Computed values

| formula | case | theory | remark | binding energy of the two layers [J/m²] |
|---|---|---|---|---|
| MnBi2Te4 | sheet, two layers, turned 180°, Te over Te | PET-OMat-S+D3(BJ) (machine-learned potential) | - | 0.218 |
| PtSe2 | sheet, two layers, parallel, Se over Pt | SevenNet-0+D3(BJ) (machine-learned potential) | - | 0.625 |
| ordered In0.5Ga0.5S0.5Se0.5 | sheet, two layers, turned 180°, Se over Ga | PBEsol+D3 | - | 0.311 |
| BiSbSe2Te | sheet, two layers, parallel, Se over Se | HSEsol | doubtful: it includes the strain energy of another functional's geometry | 0.005 |